Within DFT (r2SCAN), LaY2Ni [P4/mmm] is found to have a bandwidth of hyperbolic dispersion of 0.00 eV and an average interband contribution to Im(ε) in the 800–2500 nm range of 31.
Sr2Zn7In [P-4m2] was studied in DFT (r2SCAN), where its bandwidth of hyperbolic dispersion equals 0.00 eV and its average interband contribution to Im(ε) in the 800–2500 nm range equals 32.
Within DFT (r2SCAN), Mg3Au4Zn7 [C2/m] is found to have a bandwidth of hyperbolic dispersion of 0.00 eV and an average interband contribution to Im(ε) in the 800–2500 nm range of 53.
Within DFT (r2SCAN), HfAuZn3 [Pnma] is found to have a bandwidth of hyperbolic dispersion of 0.00 eV and an average interband contribution to Im(ε) in the 800–2500 nm range of 44.
Within DFT (r2SCAN), VCo2Ni [P4/mmm] is found to have a bandwidth of hyperbolic dispersion of 0.00 eV and an average interband contribution to Im(ε) in the 800–2500 nm range of 49.
Within DFT (r2SCAN), HfZrCSe [P-3m1] is found to have a bandwidth of hyperbolic dispersion of 0.00 eV and an average interband contribution to Im(ε) in the 800–2500 nm range of 30.
Within DFT (r2SCAN), La2MgSn8 [P4/mmm] is found to have a bandwidth of hyperbolic dispersion of 0.00 eV and an average interband contribution to Im(ε) in the 800–2500 nm range of 56.
RhCuZn4 [Cmcm] was studied in DFT (r2SCAN), where its bandwidth of hyperbolic dispersion equals 0.00 eV and its average interband contribution to Im(ε) in the 800–2500 nm range equals 40.
SrIn2 [P63/mmc] was studied in DFT (r2SCAN), where its bandwidth of hyperbolic dispersion equals 0.00 eV and its average interband contribution to Im(ε) in the 800–2500 nm range equals 16.
Within DFT (r2SCAN), Sr4YZn5 [P4/mmm] is found to have a bandwidth of hyperbolic dispersion of 0.00 eV and an average interband contribution to Im(ε) in the 800–2500 nm range of 30.
Within DFT (r2SCAN), Sr2Cu3AuGe4 [P-4m2] is found to have a bandwidth of hyperbolic dispersion of 0.00 eV and an average interband contribution to Im(ε) in the 800–2500 nm range of 30.
BaMg9Rh2 [I41/amd] was studied in DFT (r2SCAN), where its bandwidth of hyperbolic dispersion equals 0.00 eV and its average interband contribution to Im(ε) in the 800–2500 nm range equals 48.
YSc4Mg2 [Cmmm] was studied in DFT (r2SCAN), where its bandwidth of hyperbolic dispersion equals 0.00 eV and its average interband contribution to Im(ε) in the 800–2500 nm range equals 41.
Within DFT (r2SCAN), ScCu3Ge2 [C2/m] is found to have a bandwidth of hyperbolic dispersion of 0.00 eV and an average interband contribution to Im(ε) in the 800–2500 nm range of 33.
Ir2Zn3Al8 [Cmmm] was studied in DFT (r2SCAN), where its bandwidth of hyperbolic dispersion equals 0.00 eV and its average interband contribution to Im(ε) in the 800–2500 nm range equals 37.
NbPd6Au [P4/mmm] was studied in DFT (r2SCAN), where its bandwidth of hyperbolic dispersion equals 0.00 eV and its average interband contribution to Im(ε) in the 800–2500 nm range equals 30.
Ca2Ni4GaGe3 [P-4m2] was studied in DFT (r2SCAN), where its bandwidth of hyperbolic dispersion equals 0.00 eV and its average interband contribution to Im(ε) in the 800–2500 nm range equals 35.
Nb2IrPd [P4/mmm] was studied in DFT (r2SCAN), where its bandwidth of hyperbolic dispersion equals 0.00 eV and its average interband contribution to Im(ε) in the 800–2500 nm range equals 30.
Within DFT (r2SCAN), Ca2Au3 [Immm] is found to have a bandwidth of hyperbolic dispersion of 0.00 eV and an average interband contribution to Im(ε) in the 800–2500 nm range of 25.
Within DFT (r2SCAN), Y6Ag5Sb [Immm] is found to have a bandwidth of hyperbolic dispersion of 0.00 eV and an average interband contribution to Im(ε) in the 800–2500 nm range of 30.
Within DFT (r2SCAN), Sr2Pd2In [Fdd2] is found to have a bandwidth of hyperbolic dispersion of 0.00 eV and an average interband contribution to Im(ε) in the 800–2500 nm range of 41.
Within DFT (r2SCAN), YTiCo [P4/nmm] is found to have a bandwidth of hyperbolic dispersion of 0.00 eV and an average interband contribution to Im(ε) in the 800–2500 nm range of 24.
Within DFT (r2SCAN), Mg7Au2In [I4/mmm] is found to have a bandwidth of hyperbolic dispersion of 0.00 eV and an average interband contribution to Im(ε) in the 800–2500 nm range of 33.
Ca2Zn2Sn [Immm] was studied in DFT (r2SCAN), where its bandwidth of hyperbolic dispersion equals 0.00 eV and its average interband contribution to Im(ε) in the 800–2500 nm range equals 24.